Computed values

When SnTe (Fm-3m) is measured, the thermal conductivity is 9.1 W/(m K) (300 K). At the r2SCAN+rVV10 level, α-stannous telluride (temperature: 300 K) (remark: These force constants put the top of the spectrum at 143 cm⁻¹, where frozen waves give 133, so the fit is doubtful) shows a κ_L along a of 2.6 W m-1 K-1, a lattice contribution to the b-axis thermal conductivity of 2.6 W m-1 K-1 and a c-axis lattice thermal conductivity of 2.4 W m-1 K-1.

At the r2SCAN+rVV10 level, Au at the Pt position (next to 8 Nb and 4 Pt) in Nb-Pt compound Nb₂Pt₃ [C2/m] (1/21 substitution) (remark: doubtful: it includes the strain energy of another functional's geometry) shows a substitution energy of 1.0 eV.

At the r2SCAN's bands fitted to HSE06's (with spin-orbit coupling) level, distrontium cerium oxide [Pbam] shows an input bandgap (HSE06+SOC) of 4.04 eV.

According to r2SCAN+rVV10, C12H12CoN10O2 [Aea2] has an in-plane hole effective mass of 20 m_0, a hole density-of-states effective mass of 11 m_0, a valence-band effective DOS at 300 K of 9.2e+20 per cm³, an energy offset ΔE to the next same-spin valence band of 0.00 eV and an absolute VBM↑–VBM↓ separation of 0.19 eV.

At the DFT (r2SCAN) level, the Ta-Cu compound TaCu [Pmmn] shows an EFG tensor eigenvalue V_zz for Ta of 10.5 ×10²¹ V/m², a (V_xx − V_yy)/V_zz at the Ta site of 0.84, a magnitude of C_Q(Ta) of 803 MHz, a highest NQR transition frequency for Ta of 159 MHz, an EFG tensor eigenvalue V_zz for Cu of -2.34 ×10²¹ V/m² and a (V_xx − V_yy)/V_zz at the Cu site of 0.53.

At the r2SCAN+rVV10 level, tungsten copper arsenide (WCu₃As₄) [Cm] shows a theoretical density of 8.59 g/cc, an energy relative to competing phases of 52 meV atom⁻¹, a cohesive energy per atom of 4.11 eV atom⁻¹ and a Fermi-level density of states of 0.31 per eV per atom.

According to r2SCAN + SOC, silver bismuth titanium sulfide (Ag₃Bi₃TiS₈) [R3̄m] (remark: The undoped crystal's own electrons and holes change the coefficient by 10 μV/K or more up to 10¹⁸ per cm³ at 600 K and up to 10¹⁹ at 900 K, and the second set's often at heavier doping and lower temperature too. Those values hang on the gap, and on giving electrons and holes the same relaxation time. r2SCAN usually makes a gap too narrow. HSE06 gives these bands a gap of 0.89 eV) has a S_a (undoped, 300 K) of 724 μV/K, a S_a (undoped, 600 K) of 378 μV/K, a S_a (undoped, 900 K) of 268 μV/K, a c-axis Seebeck coefficient α_c (undoped, T = 300 K) of 630 μV/K, a c-axis Seebeck coefficient α_c (undoped, T = 600 K) of 377 μV/K and a c-axis Seebeck coefficient α_c (undoped, T = 900 K) of 283 μV/K.

At the r2SCAN+U level, K2Fe(SO4)F3 [Pbcn] (remark: without LO-TO splitting) shows an ω_max(Γ) of 1260 cm⁻¹.

According to DFT (r2SCAN), silver rubidium tin oxide (AgRbSn₂O₃) [R3̄m] has an electron band mass of 1.53 m_0.

According to DFT (r2SCAN), Fe5ZnAl6 [Cmmm] has a Fe-3d N(E_F) per eV per Fe atom of 0.60, a Zn-3d N(E_F) per eV per Zn atom of 0.009 and an Al-3p N(E_F) per eV per Al atom of 0.11.

According to r2SCAN+rVV10, Sn3Sc6Te11Se [Cm] has an avg. NN distance at the Sc site (6 neighbors) of 2.948 Å.

At the DFT (r2SCAN) level, Fr₂AlTe₃O₁₂ [R3̄m] shows a volume per atom of 14 Å³ per atom.

Experiment gives BiOF (zavaritskite, P4/nmm) a refractive index of 2.213 (at 589 nm). According to r2SCAN shifted to the HSE06 gap + SOC, bismuthyl fluoride [Pbcm] has a zero-frequency electronic refractive index of 2.16, an electronic part of the relative permittivity (ε_el) of 4.67, a real part of the complex refractive index at 589 nm of 2.23, a Δn(λ → ∞) of 0.119, a birefringence at 589 nm of 0.133 and a V-number of 24.

At the DFT (r2SCAN) level, CaScAlSiO6 [C2] shows a mean atoms-in-molecules (AIM) basin volume for Ca of 11.8 Å^3, a mean atoms-in-molecules (AIM) basin volume for Sc of 8.3 Å^3, a mean atoms-in-molecules (AIM) basin volume for Al of 3.5 Å^3, a mean atoms-in-molecules (AIM) basin volume for Si of 2.8 Å^3 and a mean atoms-in-molecules (AIM) basin volume for O of 15.1 Å^3.

According to hybrid DFT (HSE06), a Cl-site vacancy in C₁₁H₁₆Cl₃N₅Pd [P1̄] (2i site at (0.33, 0.46, 0.28)) has a trap level E_t − E_v (0/+) of 1.28 eV, a trap depth E_c − E_t (0/+) of 2.59 eV, a trap level E_t − E_v (-/0) of 2.75 eV and a trap depth E_c − E_t (-/0) of 1.12 eV.

According to r2SCAN with HSE06 band edges, In on Si's site in C40 CrSi2 [P6222] (in the growth that favours it most) (remark: further charges may be stable) has a defect formation energy of the -1 charge state for E_F at the valence band edge of 3.06 eV.